At the DFT-r2SCAN level, Ca$_3$Ir$_2$B (C2/c) shows a states at the Fermi level per eV per atom of its element (Ca 3d) of 0.24, a states at the Fermi level per eV per atom of its element (Ir 5d) of 0.27 and a states at the Fermi level per eV per atom of its element (B 2p) of 0.39.

At the DFT-r2SCAN level, V3MnRu4 (Pmmm) shows a largest spin moment within a sphere of 3.75 μB.

At the DFT-PBEsol level, Tc$_2$MnGe (Fm$\bar{3}$m) shows a largest spin polarisation along any direction of a current that phonons alone scatter of 0.00 %, a size of the mean spin polarisation of a current that phonons alone scatter of 0.00 % and a phonon-limited resistivity at 300 K along the best direction of 17.18 μΩ cm.

At the rVV10 level, an isolated sheet of In$_2$Ga$_2$Se$_3$Te (Pm) (layer count 1) shows a cleavage energy of 0.3 J/m2.

According to DFT-r2SCAN, Hf$_2$Nb$_2$Si$_3$ (C2/m) has a density of 8.435 g/cm³, a mean distance to the nearest neighbour of 2.492 Å, a lattice constant a of 13.20 Å, a lattice constant b of 3.676 Å, a lattice constant c of 5.189 Å and a β of the conventional cell of 101.2 °.

At the DFT (LDA) level, Sc$_2$In$_4$Te$_5$S$_3$ (Pm) shows a density of states within about 0.4 eV of the Fermi level of 0.311 states/eV per atom.

At the DFT-HSE06 level, AlP (P4/nmm) shows a calculated band gap of 1.2 eV. Experimentally, AlP (F-43m) has a band gap of 2.45 eV (300 K).

At the r2SCAN with HSE06 band edges level, Cl$_{\mathrm{S}}$ in LiAg$_2$PS$_4$ (I$\bar{4}$2m) shows a zero phonon line (electron capture at charge 0) of 1.52 eV, a relaxation energy (electron capture at charge 0) of 0.85 eV, a mean phonon energy (electron capture at charge 0) of 34 meV, a lower bound on the Huang Rhys factor (electron capture at charge 0) of 24.6, a classical barrier to nonradiative capture (electron capture at charge 0) of 0.13 eV and an emission peak if radiative (electron capture at charge 0) of 0.68 eV.

According to HISS, the (11-20) surface of RbMgRhCl6 (P312) (9.4 Å film) (remark: doubtful: it includes the strain energy of another functional's geometry) has a surface energy of 0.3 J/m2.

At the DFT-HSE06 level, Bi2Si2O7 (C2/m) (-0.5% biaxial strain in the (001) plane) shows a longest distance from Si to its first shell of neighbours of 1.644 Å and a strain normal to the (001) plane of 0.601 %.

At the DFT-r2SCAN level, Hf$_3$Al$_4$C$_6$ (R$\bar{3}$m) shows a calculated band gap of 0.0 eV.

At the r2SCAN+rVV10 level, Fm-3m Pd(111) on P63/mcm Zr5Al3C(0001) shows a work of separation of 4.77 J/m², a shortest distance across of 2.35 Å and a contact potential of 1.09 eV.